First-principles data

| Crystal | Symmetry | Functional | Result |
|---|---|---|---|
| Sr3MgZn | Cmcm, No. 63 | r²SCAN | bare conduction-electron plasma energy E_p 3.38 eV; lowest bare plasma energy over all polarisations 2.87 eV; lowest plasmon frequency 8.65 eV; plasmonic quality factor −ε_1/ε_2 at 633 nm 1.2; solar-weighted absorptance of an optically thick sample 34 %; visible light transmittance of a 10 nm film 53 % |
| Y2ScSbO7 | Imma | r²SCAN | largest phonon frequency in the Brillouin zone 822 1/cm; ⟨ω_ph⟩ 356 1/cm; θ_D (from mean phonon frequency) 683 K; widest gap in the phonon density of states 7 1/cm; zero-point vibrational energy (ZPVE) 66.2 meV atom⁻¹; mass-specific isochoric heat capacity at 298 K 0.461 J/g·K |
| FeGeF4 | C2/c, No. 15 | r²SCAN+U+rVV10 | electron occupation of the 2p subshell per fluorine atom 5.7; F 2p-band center vs. VBM (occupied states) -5.21 eV |
| Ba3ScP3 | P21/c | r²SCAN+rVV10 shifted to the HSE06 gap | n (λ = 589 nm, E at 33° to c) 3.17; refractive index at 589 nm in a direction 39° from the a axis 3.46; real part of the refractive index for E ∥ b at 589 nm 3.72 |
| Sr2CoPoO6 | P2_1/c, No. 14 | r²SCAN+U | mean atomic volume 13.4 Å³ per atom |
| CeHg3 | P6_3/mmc, No. 194 | r²SCAN | absolute local spin moment on Ce including SOC 1.04 μ_B |
| Ta2V2WMo | P4mm | HISS | mean atomic volume 15.5 Å³ per atom |
| Ga4PBi3 | R3m | EV93 | average DOS within approximately ±0.2 eV of the Fermi level 0.088 states/eV per atom |